First-principles data

r2SCAN with HSE06 band edges run on Lu₂O₆W (P2/c, No. 13), missing O atom (V_{O}), at (x, y, z) = (0.35, 0.03, 0.07), Wyckoff 4g (remark: further charges may be stable) finished: (2+/+) thermodynamic transition level above the valence band edge = 3.55 eV, (2+/+) thermodynamic transition level below the conduction band edge = 1.17 eV, (+/0) thermodynamic transition level above the valence band edge = 3.73 eV, (+/0) thermodynamic transition level below the conduction band edge = 0.99 eV
HSE06 hybrid DFT run on F₆YZr (Fm-3m, No. 225), [110] axis strained uniaxially by +1% finished: lowest ω_opt(Γ) (< 0 if imaginary) = -195.1 cm^-1
PBEsol+D3 run on InGaSb2 (P2/m) finished: D(E) averaged from about 0.2 eV below to about 0.2 eV above EF = 0.515 states/eV per atom, Fermi-surface average of vF = 8.453 10⁵ m/s
r2SCAN with spin–orbit coupling run on BrCuTe₂ (P2₁/c, No. 14), CB electrons (remark: The undoped crystal's own electrons and holes change the coefficient by 10 μV/K or more up to 10¹⁸ per cm³ at 600 K and up to 10¹⁹ at 900 K, and the second set's often at heavier doping and lower temperature too. Those values hang on the gap, and on giving electrons and holes the same relaxation time. r2SCAN usually makes a gap too narrow. HSE06 gives these bands a gap of 1.25 eV) finished: absolute Seebeck coefficient S(T = 300 K) at doping level N = 1e+18 cm⁻³ = -465 μV K⁻¹, absolute Seebeck coefficient S(T = 300 K) at doping level N = 1e+19 cm⁻³ = -274 μV K⁻¹, absolute Seebeck coefficient S(T = 300 K) at doping level N = 1e+20 cm⁻³ = -129 μV K⁻¹, absolute Seebeck coefficient S(T = 300 K) at doping level N = 1e+21 cm⁻³ = -49 μV K⁻¹
r2SCAN+rVV10 run on Na3GeSe3 (P21/c) finished: me* = 0.95 m_e
r2SCAN meta-GGA run on PtRhZr (P6₃/mmc, No. 194), using the TiRhPt cell parameters finished: ab-plane electron-phonon resistivity at 300 K = 28.06 μΩ-cm, phonon-induced electrical resistivity in the c direction at 300 K = 21.57 μΩ-cm, electron-phonon coupling parameter = 0.380, electron mean free path (EMFP) at 300 K = 7.089 nm
r2SCAN meta-GGA run on Co₃PW₂ (P6₃/mmc, No. 194) finished: lightness (L*) = 79, a* = -2, yellowness (b*) = 2, chroma in the CIE L*a*b* colour space = 3
r2SCAN+rVV10 run on C7H7BO3 (Cc) finished: mh* (9° from c*) = 2.6 m_e, effective hole mass along a direction 9° from the a axis = 3.5 m_e, hole eff. mass (b direction) = 8.8 m_e